Computed values

* Mg2VNi3Sb3 (space group Imm2, No. 44): DFT-PBE total magnetic moment per formula unit 0.00 μB
* CdTlSb (space group P6_3/mmc, No. 194): r2SCAN+rVV10 total magnetic moment per formula unit 0.00 μB
* CaIrO3-type Al2O3 (space group Cmcm, No. 63): DFT-HSE06 total magnetic moment per formula unit 0.00 μB
* Sc3Co2Pd (space group P4/mmm): DFT-PBEsol total magnetic moment per formula unit 0.49 μB
* Tl2Ge2O7 (space group C2/m): DFT-r2SCAN total magnetic moment per formula unit 0.00 μB
* SrZn2As2 (space group P-3m1, No. 164): DFT-r2SCAN total magnetic moment per formula unit 0.00 μB
* Ta4Pd5Sn5 (space group I-4, No. 82): DFT-r2SCAN total magnetic moment per formula unit 0.00 μB
* Pd2CuZn (space group Fm-3m): DFT-r2SCAN total magnetic moment per formula unit 0.00 μB